DFT results

Calculations on PbN3Br [Pnma] with r2SCAN yield a mean Bader basin volume (Pb) of 23.4 Å³, a mean Bader basin volume (N) of 12.9 Å³ and a mean Bader basin volume (Br) of 33.3 Å³.
With r2SCAN, we obtain for CrFeAl12 [Amm2] a mean Bader basin volume (Cr) of 24.4 Å³, a mean Bader basin volume (Fe) of 30.9 Å³ and a mean Bader basin volume (Al) of 13.0 Å³.
With r²SCAN+rVV10, we obtain for Bi3Ba9N2 [P-3m1] a mean Bader basin volume (Ba) of 31.3 Å³, a mean Bader basin volume (Bi) of 59.5 Å³ and a mean Bader basin volume (N) of 18.2 Å³.
With r2SCAN, we obtain for Cr2AsSe [P-6m2] a mean Bader basin volume (Cr) of 11.6 Å³, a mean Bader basin volume (As) of 24.0 Å³ and a mean Bader basin volume (Se) of 24.9 Å³.
With r2SCAN, we obtain for niobium tin carbide MAX phase a mean Bader basin volume (Nb) of 13.9 Å³, a mean Bader basin volume (Sn) of 24.3 Å³ and a mean Bader basin volume (C) of 11.6 Å³.
With r2SCAN, we obtain for Zn2EuBaO2Se2 [P3m1] a mean Bader basin volume (Ba) of 26.0 Å³, a mean Bader basin volume (Eu) of 20.2 Å³, a mean Bader basin volume (Zn) of 14.1 Å³, a mean Bader basin volume (O) of 16.8 Å³ and a mean Bader basin volume (Se) of 32.2 Å³.
Calculations on Ir4NdB4 [P4_2/n] with r2SCAN yield a mean Bader basin volume (Nd) of 17.9 Å³, a mean Bader basin volume (Ir) of 17.5 Å³ and a mean Bader basin volume (B) of 7.1 Å³.
Calculations on NiTa2S4 [P-3m1] with r²SCAN+rVV10 yield a mean Bader basin volume (Ni) of 9.8 Å³, a mean Bader basin volume (Ta) of 13.0 Å³ and a mean Bader basin volume (S) of 19.9 Å³.